Computed values

At the PET-MAD-S 1.6 (machine-learned potential) level, B20 AlPt (uniaxially strained by -1.6% along [001]) shows a strain energy per atom of 2.361 meV atom⁻¹ and a tension-positive uniaxial stress of -3.238 GPa.
At the r²SCAN level, AsRhTi in #62 shows a real permittivity ε′ at 633 nm of 6.0 and an absorptive part ε_2 of the complex permittivity for 633 nm light of 26.
According to r²SCAN+U+rVV10, Fe3In4MnO12 in #51 has an E_f of -1.9 eV/atom.
According to r²SCAN+U+rVV10, Cr(SO4)2Br in C2/m has a density of electronic states at ε_F of 0.26 per eV per atom.
At the r²SCAN level, Ti2MoCr in P21/m shows a net spin moment of 0.0 Bohr magnetons per atom.
At the r²SCAN level, the (100) surface of YAu3 in Pmmn (ending in YAu3 over YAu3) shows an out-of-plane displacement of outer yttrium atoms (positive away from the slab centre) of -0.16 Å.
According to HSE, a (10-10) film of CaSn2 (about 12 Å thick, with Pb for the outermost Sn) (remark: doubtful: this k-mesh is coarse for a metal) has a WF of 4.2 eV.
According to r²SCAN+U, Cl6In2MnV in #2 has an effective valence band density of states (300 K) of 2.5e+20 per cm³, an energy separation to the next valence band of the same spin of 0.00 eV and a depth of the opposite-spin valence-band top below the VBM of 0.92 eV.
According to r²SCAN, ordered LaIn0.2Al0.8 in #123 has a shear modulus μ of 28.8 GPa, an elastic modulus (E) of 72.9 GPa, a Poisson ratio of 0.26, a theoretical density of 5.37 g/cm^3, a B of 51.2 GPa and a universal anisotropy index (5G_V/G_R + K_V/K_R − 6) of 2.6.
At the r²SCAN level, B6TaV2 in #191 shows a V_zz at the Ta nucleus of 6.87 ×10²¹ V/m², a η_Q(Ta) of 0.00, a magnitude of e²qQ/h at the Ta site of 527 MHz, a highest ν_NQR(Ta) of 113 MHz, a V_zz at the V nucleus of 2.16 ×10²¹ V/m² and a η_Q(V) of 0.00.
According to r²SCAN, PrCuS2 in P21/c has an effective electron mass in the b direction of 0.37 mₑ, an effective mass of electrons at an angle of 19° to [101] of 0.39 mₑ and a conduction-band effective mass at 21° from the a axis of 1.2 mₑ.
At the r²SCAN level, foordite (Nb2O6Sn) (at T = 300 K) shows a lattice contribution to the thermal conductivity parallel to a of 2.2 W/mK, a lattice thermal conductivity along the b axis of 2.1 W/mK and a c-axis phonon thermal conductivity k_ph of 2.8 W/mK.